First-principles data

Formula  Symmetry  Theory  Remark  Result
FeBSe3  C2/m  r²SCAN+rVV10  -  unit-cell volume (Z = 4) 364.2 Å³; volume per atom 18.21 Å³
DyRu3B2  P6/mmm  r²SCAN  -  unit-cell volume 78.12 Å³; number of formula units Z 1
Zr4CN3  P2/m  r²SCAN  -  unit-cell volume 98.59 Å³; number of formula units Z 1; volume per atom 12.32 Å³
B3NO6  C2  r²SCAN  -  unit-cell volume (80 atoms) 1708 Å³
In4NAs2Bi  P3m1  r²SCAN+SOC  -  unit-cell volume (8 atoms) 216.7 Å³
Mn2Sn  P4/nmm  PBEsol  doubtful  unit-cell volume (Z = 2) 90.97 Å³; volume per atom 15.16 Å³
HfGeSi2O8  Pm  PBEsol  -  unit-cell volume 112.3 Å³; number of atoms in the cell 12
ZnGa5HfN7  P1  r²SCAN  -  unit-cell volume 167.4 Å³; number of atoms in the cell 14